Computed values

At the BEEF-vdW level, Y2CuZnP2O2 (space group P-4m2) shows a unit-cell volume (8 atoms) of 130.1 Å³ and a volume per atom of 16.26 Å³.

According to DFT-r2SCAN, Nb2TaK3O9 (space group Cmm2) has a volume of the conventional unit cell of 386.4 Å³, a number of formula units Z of 2 and a volume per atom of 12.88 Å³.

According to r²SCAN+rVV10, Hg6Se5Te (space group P3m1) has a volume of the conventional unit cell of 359.5 Å³, a number of atoms in the cell of 12 and a volume per atom of 29.96 Å³.

According to DFT-PBEsol, HfSr2GeO6 (space group I4_1/amd) has a conventional cell volume (160 atoms) of 1978 Å³ and a volume per atom of 12.36 Å³.

At the r²SCAN+rVV10 level, GaCoSb2 (space group P1) shows a unit cell volume (80 atoms) of 1666 Å³.

According to mBEEF, ordered Ga0.75Al0.25Sb (space group Amm2) has a cell volume of 465.1 Å³, a number of atoms in the cell of 16 and a volume per atom of 29.07 Å³.

According to DFT-r2SCAN, magnesium orthogermanate (space group Cmc2_1) has a unit-cell volume of 261.8 Å³ and a number of atoms in the cell of 28.

At the HSE06+D3(BJ) level, VNbS4 (space group C2/m) shows a volume of the unit cell (24 atoms) of 416.1 Å³.

At the HSE12s level, Mg4Co (space group I4/m) shows a cell volume V (10 atoms) of 184.7 Å³.

According to PET-OMat-S (machine-learned potential), orthorhombic stannous sulfide (space group Pnma) has a unit cell volume of 205.4 Å³ and a number of atoms in the cell of 8.

At the DFT (LDA) level, PbGe4C (space group P3m1) shows a cell volume V (Z = 1) of 116.8 Å³ and a volume per atom of 19.47 Å³.

According to DFT-HSE06, Ti2PoO6 (space group C2/c) has a unit-cell volume (Z = 4) of 432.0 Å³ and a volume per atom of 12.00 Å³.

According to vdW-DF2, Y2GeCl2 (space group R-3m) has a cell volume V (hexagonal axes) of 421.6 Å³ and a number of formula units Z of 3.

At the DFT-PBEsol level, PtBa4O6 (space group R-3c) shows a unit cell volume (hexagonal axes, Z = 6) of 1144 Å³ and a volume per atom of 17.34 Å³.

At the DFT-r2SCAN level, AlInPd5 (space group P4/mmm) shows a unit cell volume (7 atoms) of 112.5 Å³.

According to DFT-r2SCAN, AgNi2MgY3 (space group Pmmn) has a conventional cell volume of 305.8 Å³ and a number of atoms in the cell of 14.